First-principles data

Zr2ScN (P63/mmc) by SevenNet-0 (machine-learned potential) -> cell volume V 150.6 Å³, number of formula units Z 2, volume per atom 18.82 Å³
MnNa2P (Cmcm, no. 63) by DFT (r2SCAN) -> cell volume V 343.0 Å³, number of atoms in the cell 16, volume per atom 21.44 Å³
GaIn3Te4I4 (P1, no. 1) by r²SCAN+D3(BJ) -> cell volume V 462.5 Å³, number of formula units Z 1
FeHf2Si (Cmcm, no. 63) by DFT (r2SCAN) -> cell volume V 262.8 Å³, number of atoms in the cell 16
InNaSe2 (R-3m, no. 166) by DFT (PBEsol) -> cell volume V (hexagonal axes, 12 atoms) 285.7 Å³, volume per atom 23.80 Å³
ZnSrSeTe (R3m, no. 160) by DFT (PBE) -> cell volume V (hexagonal axes) 341.1 Å³, number of formula units Z 3
SnGe (P63/mmc) by GFN1-xTB (tight binding) (remark: doubtful: it relaxed to a cell whose proportions differ from the given one's by over 8%) -> cell volume V 85.77 Å³, number of atoms in the cell 4
Ga31WSb8As24 (R3m, no. 160) by r²SCAN+rVV10 -> cell volume V (hexagonal axes) 4606 Å³, number of atoms in the cell 192